Simulation summary

r²SCAN predicts that BeAlAsTe (P63mc) has a magnetic moment per formula unit of 0.00 μB. r²SCAN predicts that cubic NaRh2O4 (Fd-3m) (remark: the magnetic order is undecided) has a magnetic moment per formula unit of 0.99 μB. r²SCAN gives hexagonal Ca3Au3SnP2 (P-62m) a magnetic moment per formula unit of 0.00 μB. r²SCAN predicts that cubic Ac3Te4 (I-43d) has a magnetic moment per formula unit of 0.00 μB.